Computed values

AuCu3-type ScIn3 in Pm-3m, on the lattice of YIn3 / DFT (LDA) / density of states within about 0.2 eV of the Fermi level: 0.498 states/eV per atom / mean Fermi velocity: 6.391 10⁵ m/s
Li2HgO2 in R-3m / DFT (r2SCAN) / net magnetic moment: 0.0 μB/atom
monoclinic Na2CoIrS4 in C2/m, No. 12 / r2SCAN+rVV10 / volume: 17 Å³/atom
GeCrTe3, sheet / hybrid DFT (HSE06) / ionization energy: 5.2 eV
orthorhombic SrCu2O3 in Pmmm, No. 47 / rev-vdW-DF2 / volume: 13 Å³/atom
tetragonal Ti2Mn3PtC in P4/mmm, No. 123 / DFT (r2SCAN) / root-mean-square Fermi velocity: 3.49 10⁵ m/s / excess of the majority spin's squared plasma frequency over the minority's: -0.3 eV²
orthorhombic ordered Ni2Sn0.5Ge0.5 in Pmn21, No. 31 / DFT (r2SCAN) / volume: 13 Å³/atom
trigonal HfTa2C3 in P-3m1, No. 164 / DFT (LDA) (remark: doubtful: it includes the strain energy of another functional's geometry) / formation energy: -0.8 eV/atom
trigonal CdPbSnSe3 in P3m1, No. 156 / HSE03 / calculated smallest direct gap: 0.506 eV
antifluorite K2Se in Fm-3m, at 4 GPa / DFT (PBEsol) / lowest optical phonon at the zone centre (negative if imaginary): 148.4 cm⁻¹ / mean lattice thermal conductivity at 300 K: 5.407 W/(m K) / mean lattice thermal conductivity at 300 K with a single isotope of each element: 5.485 W/(m K)
BaOsPF in P4/nmm / DFT (r2SCAN) / volume: 20 Å³/atom
tetragonal Y2RhH2 in I4/mmm, No. 139 / DFT (r2SCAN) / density: 6.25 g/cm³ / energy above competing phases: 47 meV/atom / cohesive energy: 4.45 eV/atom / states at Fermi level: 0.35 per eV per atom